Simulation summary

PBEsol predicts that Zr4BN3 (Pm-3m, cubic) has a unit cell volume (8 atoms) of 98.08 Å³.
HSE06+D3 predicts that In4TeSe2S (P2/m, monoclinic) has a unit cell volume of 495.3 Å³ and a number of atoms in the cell of 16.